{"formula": "ZrSi₂N₄", "sg": "R-3m, rhombohedral", "xc": "r²SCAN", "cell volume V (hexagonal axes, 21 atoms) [Å³]": 236.9}
{"formula": "Sc4Cu4Al4In3Sn", "sg": "Immm", "xc": "r²SCAN", "cell volume V [Å³]": 569.3, "number of formula units Z": 2}
{"formula": "Ti₃Ga", "sg": "I4/mmm, tetragonal", "xc": "PET-OMat-S (machine-learned potential)", "cell volume V [Å³]": 131.4, "number of atoms in the cell": 8}
{"formula": "Y₂Si₂O₇", "sg": "P2₁/m, monoclinic", "xc": "PBE", "cell volume V (Z = 2) [Å³]": 290.1, "volume per atom [Å³]": 13.19}
{"formula": "ZrO₂", "sg": "R-3, rhombohedral", "xc": "r²SCAN", "cell volume V (hexagonal axes) [Å³]": 685.3, "number of atoms in the cell": 54, "volume per atom [Å³]": 12.69}
{"formula": "CuPt-ordered InGaP2", "sg": "R3m", "xc": "HSEsol", "cell volume V (hexagonal axes, 12 atoms) [Å³]": 269.2, "volume per atom [Å³]": 22.43}
{"formula": "Ag₄In₃Sn", "sg": "Pmm2, orthorhombic", "xc": "r²SCAN", "cell volume V [Å³]": 170.6, "number of atoms in the cell": 8}
{"formula": "Sr₂CuFeO₆", "sg": "P4/mmm, tetragonal", "xc": "r²SCAN+U", "cell volume V [Å³]": 112.8, "number of formula units Z": 1, "volume per atom [Å³]": 11.28}
{"formula": "Ca₂Ag₅Al₂", "sg": "P4/mmm, tetragonal", "xc": "LDA", "cell volume V (Z = 1) [Å³]": 173.1, "volume per atom [Å³]": 19.23}
{"formula": "Cd₄S₂SeTe", "sg": "C2/m, monoclinic", "xc": "r²SCAN", "cell volume V (16 atoms) [Å³]": 366.6, "volume per atom [Å³]": 22.91}
{"formula": "antifluorite Na₂S", "xc": "r²SCAN", "cell volume V [Å³]": 273.9, "number of atoms in the cell": 12, "volume per atom [Å³]": 22.82}
{"formula": "BaAgSeF", "sg": "P4/nmm", "xc": "PBEsol", "cell volume V [Å³]": 171.6, "number of formula units Z": 2, "volume per atom [Å³]": 21.45}
{"formula": "AuSn", "sg": "P2₁/m, monoclinic", "xc": "r²SCAN+rVV10", "cell volume V (4 atoms) [Å³]": 86.58}
{"formula": "La₈P₃OS₄", "sg": "R-3m, rhombohedral", "xc": "r²SCAN+rVV10", "cell volume V (hexagonal axes) [Å³]": 1206, "number of atoms in the cell": 48, "volume per atom [Å³]": 25.12}
{"formula": "Ca₄Cd₂SbAsBi₂", "sg": "Cm, monoclinic", "xc": "PET-MAD-S 1.6 (machine-learned potential)", "cell volume V [Å³]": 584.0, "number of formula units Z": 2}
{"formula": "B2 PtAl", "xc": "EAM (force field)", "cell volume V [Å³]": 30.84, "number of atoms in the cell": 2}
{"formula": "Sn3Si5", "sg": "Pm", "xc": "GFN1-xTB (tight binding)", "cell volume V (8 atoms) [Å³]": 203.8, "volume per atom [Å³]": 25.48}
{"formula": "lacunar spinel GaNb₄S₈", "xc": "PBE0", "cell volume V (52 atoms) [Å³]": 994.8}
{"formula": "Na5Sb5P6H2", "sg": "Cm", "xc": "PET-OMat-S (machine-learned potential)", "cell volume V (Z = 2) [Å³]": 853.7}
{"formula": "Pb₅SSe₄", "sg": "Immm, orthorhombic", "xc": "SevenNet-l3i5 (machine-learned potential)", "cell volume V (20 atoms) [Å³]": 589.5, "volume per atom [Å³]": 29.47}
{"formula": "L12 TiPd₃", "xc": "HSE06", "cell volume V [Å³]": 58.67, "number of atoms in the cell": 4}
{"formula": "MgHf₂InB₄", "sg": "Pmm2, orthorhombic", "xc": "r²SCAN", "cell volume V (Z = 2) [Å³]": 204.6}
{"formula": "Na₂InScF₆", "sg": "Fm-3m, cubic", "xc": "PET-MAD-S 1.6 (machine-learned potential)", "cell volume V (40 atoms) [Å³]": 721.8}
{"formula": "NiCu₂Zn₃", "sg": "P4/mmm, tetragonal", "xc": "PBEsol", "cell volume V [Å³]": 72.20, "number of formula units Z": 1}